{"compound": "Pd5PtBi2", "space_group": "Pbam, no. 55", "method": "r2SCAN", "Pd 4d electron count per atom (filled states)": 9.3, "centroid of the occupied Pd 4d PDOS (EF = 0) [eV]": -2.95, "Pt 5d electron count per atom (filled states)": 9.1, "centroid of the occupied Pt 5d PDOS (EF = 0) [eV]": -3.16, "Bi 6s electron count per atom (filled states)": 1.7, "centroid of the occupied Bi 6s PDOS (EF = 0) [eV]": -11.58}
{"compound": "KTl2SbBr6", "space_group": "R3", "method": "r2SCAN+rVV10", "K 3p electron count per atom (filled states)": 6.0, "occupied K 3p band centre relative to the VBM [eV]": -12.50, "Tl 6s electron count per atom (filled states)": 2.0, "occupied Tl 6s band centre relative to the VBM [eV]": -3.63, "Tl 6p electron count per atom (filled states)": 0.8, "Sb 5s electron count per atom (filled states)": 2.0}